Q: What does HSE06+SOC give for In0.25Al0.75As0.75Sb0.25/In0.25Al0.625Ga0.125As on InP(001)?
A: The electron barrier from In0.25Al0.75As0.75Sb0.25 into In0.25Al0.625Ga0.125As is -0.184 eV, the hole barrier from In0.25Al0.75As0.75Sb0.25 into In0.25Al0.625Ga0.125As is 0.172 eV, the calculated energy gap of In0.25Al0.75As0.75Sb0.25 is 1.589 eV and the calculated energy gap of In0.25Al0.625Ga0.125As is 1.577 eV.

Q: What does r²SCAN+rVV10 give for RbAg2TaBr8 (P-1)?
A: The per-atom electron population of the occupied Rb(4p) states is 6.0, the band center ε_4p − E_VBM of occupied Rb states is -10.42 eV, the per-atom electron population of the occupied Ag(4d) states is 9.9, the band center ε_4d − E_VBM of occupied Ag states is -2.64 eV, the per-atom electron population of the occupied Ta(5d) states is 3.4 and the per-atom electron population of the occupied Br(4p) states is 5.4.

Task: estimate the r²SCAN+D3(BJ) result for LaIrH6 (R-3m) (ε_biax = +2.4% in the (11-20) plane, all other strains zero) (remark: without LO-TO splitting).
Answer: highest phonon wavenumber at q = 0 (without LO–TO splitting) 2144 1/cm

Task: estimate the r²SCAN result for ordered ZnSi0.25Ge0.75O3 (Cm) (ε_biax = +3% in the (010) plane, all other strains zero).
Answer: calculated Eg^dir 3.309 eV